Ruddlesden–Popper Sr<sub>2</sub>FeO<sub>3</sub>F(001) surface, outermost layer F, subsurface Sr | r²SCAN+U | Δz of surface F (positive away from the slab center) -0.09 Å
Rh<sub>2</sub>In<sub>3</sub>(0001) surface [P-3m1], 5.5 Å thick film | PBEsol | density of electronic states g(E) within roughly 0.2 eV on either side of the Fermi level 0.493 states/eV per atom
anatase TiO2 [I41/amd], interstitial Al, in the growth that favours it most | r²SCAN with HSE06 band edges (remark: further charges may be stable) | defect formation energy E^f for a mid-gap Fermi level -4.54 eV
Cs<sub>3</sub>RbOI<sub>2</sub> [Immm], +2% (001) biaxial strain, out-of-plane dimension fixed | HSE06 | theoretical VBM–CBM gap 2.0 eV
La<sub>8</sub>Bi<sub>2</sub>AsP<sub>3</sub>Te<sub>2</sub> [C2/m] | PBEsol | density of electronic states g(E) within roughly 0.4 eV on either side of the Fermi level 0.348 states/eV per atom | shear modulus (VRH average) 36.62 GPa | Hill-averaged Young's modulus 92.90 GPa | maximum phonon frequency at Γ (simulation cell) 240.1 cm^-1 | formation energy referenced to the P2/m phases of La<sub>4</sub>BiAs<sub>2</sub>Te and La<sub>4</sub>BiP<sub>2</sub>Te 1.053 meV per atom | VRH Poisson's ratio 0.268
Mn<sub>3</sub>Rh<sub>4</sub>Zn [Pmmm] | r2SCAN | V/N 14 A^3/atom
ZnTaO<sub>3</sub> [P-1] | r²SCAN+rVV10 | V/N 14 A^3/atom
CsSmSiS<sub>4</sub> [P2<sub>1</sub>2<sub>1</sub>2<sub>1</sub>] | r²SCAN+rVV10 | c<sub>v</sub> at 298 K 0.351 J/(g K)
Sr<sub>2</sub>Mn<sub>2</sub>SnO<sub>8</sub>(31-1) surface [C2/m], outermost layer 2 O, subsurface Mn, from the bulk band edges | r²SCAN+U | conduction band minimum below the vacuum level 3.8 eV
ZnInAsTe [Cc] | r²SCAN+rVV10 | magnetic moment per atom 0.0 μ_B/atom
Sr<sub>2</sub>Cu<sub>2</sub>S<sub>3</sub> [C2/m] | r²SCAN shifted to the HSE06 gap | index of refraction at 18° to the a-axis for a wavelength of 589 nm 2.60 | refractive index n<sub>b</sub> at 589 nm 2.70 | refractive index (589 nm, 13° from c) 2.72
BaZn<sub>2</sub>F<sub>7</sub> [Cmmm] | r2SCAN | magnitude of the Zn quadrupole coupling constant 3.47 MHz | frequency of the uppermost Zn NQR line 0.939 MHz
TiAu<sub>6</sub>In<sub>2</sub> [C2/m] | r2SCAN | electron occupation of the 5p subshell per indium atom 2.5 | barycentre of the filled part of the In 5p band referenced to the Fermi energy -4.16 eV
Sc<sub>2</sub>Pt<sub>6</sub>B [Fm-3m] | r2SCAN | theoretical density 15.37 g/cm3 | average nearest-neighbor distance 2.283 Å | a-axis lattice constant 8.191 Å | mean distance d<sub>avg</sub> of the 12 nearest atoms from the Sc site 2.896 Å
Y<sub>3</sub>Co<sub>2</sub>In<sub>3</sub> [P-62m] | HSE06 | density of electronic states g(E) within roughly 0.2 eV on either side of the Fermi level 0.473 states/eV per atom
K2NiF4-type Sr<sub>2</sub>TiO<sub>4</sub>, praseodymium at the strontium position | HSE06 (remark: 4f levels left out) | transition level ε(+/0) measured from the VBM 3.52 eV | transition level ε(+/0) measured down from the CBM 0.00 eV
Ag<sub>2</sub>Hf<sub>2</sub>O<sub>5</sub> [P-1], spin-unpolarized | r2SCAN | V/N 15 A^3/atom
SrPd<sub>2</sub> [P6<sub>3</sub>/mmc] | r2SCAN | interband part of Im ε(ω) at a photon energy of 0.5 eV 18 | interband part of Im ε(ω) at a photon energy of 0.75 eV 26 | interband part of Im ε(ω) at a photon energy of 1 eV 30 | interband part of Im ε(ω) at a photon energy of 1.25 eV 38 | interband part of Im ε(ω) at a photon energy of 1.5 eV 25 | interband part of Im ε(ω) at a photon energy of 2 eV 18
Na<sub>2</sub>Ni<sub>2</sub>TeO<sub>6</sub> [C2/m] | HSE06 | theoretical E<sub>g</sub>^dir 4.07 eV | theoretical band gap including spin-orbit coupling 4.07 eV
Hf5Mn4Ni [P4/mmm] | r2SCAN | V/N 17 A^3/atom
CrMoAs2 [Pmc21], (110) surface, 8.7 Å film | PBEsol (remark: doubtful) | average nearest-neighbor distance 2.414 Å | distance between the top and bottom atomic planes of the slab 7.820 Å | closest atom–atom distance 2.357 Å
WS<sub>2</sub>(0001)/SrSi<sub>6</sub>N<sub>8</sub>(010) stack | r²SCAN+rVV10 | work of interfacial separation 0.30 J/m2 | shortest nearest-neighbour distance across the interface 3.13 Å | interface dipole 0.01 eV
Ag<sub>4</sub>SiP<sub>8</sub> [I4<sub>1</sub>/a] | r2SCAN | elastic modulus c<sub>16</sub> -5.7 GPa
EuPdPb2 [Cmcm] | r2SCAN | (ρλ)_max (worst transport axis) 29.0 ×10⁻¹⁶ Ω m²